{"compound": "Th3Ni3Ge4", "space_group": "I-43d", "system": "(321) surface plane, spin-paired calculation", "method": "r²SCAN", "surface energy per unit area [J/m^2]": 1.32}
{"compound": "K2NaScBr6", "space_group": "P2_1/c", "method": "r2SCAN+rVV10", "cell volume per atom [Å3/atom]": 30.4}
{"compound": "ScSeS", "space_group": "P-1", "system": "electrons", "method": "HSE06 + spin-orbit coupling", "maximum power factor divided by relaxation time at 300 K [×10¹⁰ W/(m K² s)]": 44, "maximum power factor divided by relaxation time at 600 K [×10¹⁰ W/(m K² s)]": 68, "maximum power factor divided by relaxation time at 900 K [×10¹⁰ W/(m K² s)]": 77}
{"compound": "C4H5N3O2", "space_group": "P1", "system": "pressure: 3 GPa", "method": "HSE06+D3(BJ)", "remark": "without LO-TO splitting", "highest-frequency Γ mode without LO–TO splitting [1/cm]": 3286}
{"compound": "Pu2O5", "space_group": "C2/c", "method": "HSE", "calculated VBM–CBM gap [eV]": 2.29}
{"compound": "CuAu7", "space_group": "Fm-3m", "method": "r²SCAN", "total DOS at the Fermi energy calculated with SOC [per eV per atom]": 0.27}
{"compound": "La3YZr4O14", "space_group": "R-3m", "method": "r²SCAN", "energy above the hull (EAH) [meV per atom]": 16, "cohesive energy [eV atom⁻¹]": 7.36, "crystallographic density D_x [g cm⁻³]": 5.87}
{"compound": "Mg5Sn2", "space_group": "C2/m", "method": "GGA-PBEsol", "ΔE_f [eV atom⁻¹]": -0.14}
{"compound": "Na2Se3", "space_group": "Pnma", "system": "Na vacancy", "method": "r2SCAN with HSE06 band edges", "remark": "further charges may be stable", "unpaired electron count at charge 0": 1, "unpaired electron count at charge -1": 0.00}
{"compound": "Li2S", "space_group": "P6_3/mmc", "system": "(11-20) surface plane, 3.9 Å thin film", "method": "PET-OMat-S (machine-learned potential)", "surface energy per unit area [J/m^2]": 0.38}
{"compound": "CoNiRh4Ga2", "space_group": "P4/mmm", "method": "r²SCAN", "plasma frequency ω_p [eV]": 4.16, "root mean square (RMS) electron velocity on the Fermi surface [×10⁵ m/s]": 5.25, "product of resistivity and mean free path [×10⁻¹⁶ Ω m²]": 24.1, "minimum plasma frequency [eV]": 4.09, "maximum plasma frequency [eV]": 4.19, "product of bulk resistivity and mean free path (ρ_0λ) along the optimal axis [×10⁻¹⁶ Ω m²]": 23.0}
{"compound": "CsTmSiS4", "space_group": "P2_12_12_1", "system": "for T = 600 K", "method": "r2SCAN+rVV10", "lattice thermal conductivity κ_L in the a direction [W m⁻¹ K⁻¹]": 0.60, "phonon thermal conductivity along b [W m⁻¹ K⁻¹]": 0.80, "κ_L along c [W m⁻¹ K⁻¹]": 0.31}
{"compound": "Ir4Bi4Se3S", "space_group": "R3", "method": "GGA-PBEsol", "lowest q = 0 optical phonon frequency ν_opt (minus sign if imaginary) [1/cm]": 78.30}
{"compound": "RaThBi2", "space_group": "R-3m", "method": "r2SCAN+rVV10", "electron DOS mass m_de [m0]": 0.76, "effective density of states for electrons at T = 300 K [per cm³]": 1.7e+19, "E_CB2 − E_CB1 [eV]": 1.42, "hole eff. mass [m0]": 0.41, "density-of-states mass m_d* for holes [m0]": 0.71, "VB effective density of states at 300 K [per cm³]": 1.5e+19}
{"compound": "FeGa3", "space_group": "P42/mnm", "system": "at 300 K", "method": "r²SCAN", "phonon frequency at which cumulative κ_lat reaches 50% of the total [1/cm]": 51, "phonon frequency at which cumulative κ_lat reaches 90% of the total [1/cm]": 162}
{"compound": "U2Mn3Si", "space_group": "P63/mmc", "method": "GGA-PBEsol", "remark": "doubtful", "crystallographic density D_x [g cm⁻³]": 13.07, "average nearest-neighbor distance ⟨d_NN⟩ [angstrom]": 2.505, "a-axis length [angstrom]": 5.053, "c [angstrom]": 7.688, "mean Mn-site bond distance (CN = 12) [angstrom]": 2.681}